First-principles data

formula, space group, method, remark, total spin moment [μB/formula unit]
trigonal Nb₃VSe₈, P3m1, DFT-LDA, another spin order may be lower, 0.77
TlCr5Se8, C2/m, r2SCAN meta-GGA, -, 15.00
tetragonal Ba₉Mg₄H, I4/m, r2SCAN meta-GGA, -, 0.00
hexagonal CsMnH₃, P6₃/mmc, r2SCAN meta-GGA, -, 0.00
orthorhombic BaMnIn₄O₈, Imm2, r2SCAN meta-GGA, another spin order may be lower, 5.00
tetragonal BeCdSi₂As₄, I4̄, r2SCAN+rVV10, -, 0.00
tetragonal CaCdO₂, I4₁/amd, r2SCAN meta-GGA, -, 0.00
C1b MnAuSb, -, DFT (PBE), -, 0.00